At the PBEsol+D3 level, K₄Rb₂Au₄BrCl (I4̄m2, no. 119) shows a heat of formation of -0.7 eV per atom.
At the PBEsol level, ordered Zr₀.₇₅Ti₀.₂₅N (R3̄m, no. 166) shows a heat of formation of -1.9 eV per atom.